Zr3IrN (Cmcm) was studied in r²SCAN+rVV10, where its ratio of the second-greatest to the greatest of the three principal plasma energies equals 0.74, its share of sunlight that a flat surface absorbs equals 45 %, its transmittance of daylight through a film 10 nm thick equals 27 %, its plasmonic quality −ε1/ε2 at 1550 nm equals 0.07, its reflectance at 1550 nm equals 65 % and its contrast of the reflectance between polarisations at 1550 nm equals 21 points. Mn<sub>4</sub>Al<sub>11</sub> (P-1, no. 2) was studied in r2SCAN, where its ratio of the second-greatest to the greatest of the three principal plasma energies equals 0.85, its share of sunlight that a flat surface absorbs equals 47 %, its transmittance of daylight through a film 10 nm thick equals 19 %, its plasmonic quality −ε1/ε2 at 633 nm equals 0.00, its reflectance at 633 nm equals 53 % and its contrast of the reflectance between polarisations at 633 nm equals 3 points. Within r2SCAN, Ba<sub>5</sub>C<sub>24</sub>F<sub>8</sub> (P-3, no. 147) is found to have a ratio of the second-greatest to the greatest of the three principal plasma energies of 1, a share of sunlight that a flat surface absorbs of 72 %, a plasmonic quality −ε1/ε2 at 555 nm of 0.00, a reflectance at 555 nm of 10 % and a contrast of the reflectance between polarisations at 555 nm of 8 points. Within r2SCAN, Nb6SiC3 (P21/m) is found to have a ratio of the second-greatest to the greatest of the three principal plasma energies of 0.86, a share of sunlight that a flat surface absorbs of 43 %, a transmittance of daylight through a film 10 nm thick of 20 %, a plasmonic quality −ε1/ε2 at 633 nm of 0.00, a reflectance at 633 nm of 54 % and a contrast of the reflectance between polarisations at 633 nm of 1 points. Within r2SCAN, CuZn<sub>7</sub> (Fm-3m, no. 225) is found to have a ratio of the second-greatest to the greatest of the three principal plasma energies of 1, a share of sunlight that a flat surface absorbs of 13 %, a transmittance of daylight through a film 10 nm thick of 18 %, a plasmonic quality −ε1/ε2 at 633 nm of 2.53, a reflectance at 633 nm of 89 % and a contrast of the reflectance between polarisations at 633 nm of 0 points. Pr3RuCl3 (Pnma, #62) was studied in r2SCAN, where its ratio of the second-greatest to the greatest of the three principal plasma energies equals 0.43, its share of sunlight that a flat surface absorbs equals 65 %, its transmittance of daylight through a film 10 nm thick equals 44 %, its plasmonic quality −ε1/ε2 at 633 nm equals 0.00, its reflectance at 633 nm equals 38 % and its contrast of the reflectance between polarisations at 633 nm equals 12 points. YRuGa3 (Pm-3m) was studied in r2SCAN, where its ratio of the second-greatest to the greatest of the three principal plasma energies equals 1, its share of sunlight that a flat surface absorbs equals 47 %, its transmittance of daylight through a film 10 nm thick equals 20 %, its plasmonic quality −ε1/ε2 at 300 nm equals 0.03, its reflectance at 300 nm equals 48 % and its contrast of the reflectance between polarisations at 300 nm equals 0 points. Within r²SCAN+rVV10, Ca5Au4 (P21/c) is found to have a ratio of the second-greatest to the greatest of the three principal plasma energies of 0.93, a share of sunlight that a flat surface absorbs of 32 %, a transmittance of daylight through a film 10 nm thick of 45 %, a plasmonic quality −ε1/ε2 at 1550 nm of 0.42, a reflectance at 1550 nm of 74 % and a contrast of the reflectance between polarisations at 1550 nm of 2 points. Within r2SCAN, La2Cu2Sn (P4/mbm) is found to have a ratio of the second-greatest to the greatest of the three principal plasma energies of 1, a share of sunlight that a flat surface absorbs of 41 %, a transmittance of daylight through a film 10 nm thick of 27 %, a plasmonic quality −ε1/ε2 at 800 nm of 0.11, a reflectance at 800 nm of 60 % and a contrast of the reflectance between polarisations at 800 nm of 3 points.